Calculations on orthorhombic Nb2LaO6 in Pnma with r2SCAN meta-GGA yield a light transmittance τv of a layer of thickness 10 nm under daylight illumination of 92 %, a Q_LSP (−ε′/ε″) at 633 nm of 0.00, a reflectivity at 633 nm of 8 % and a 633 nm reflectivity contrast between light polarizations of 4 points.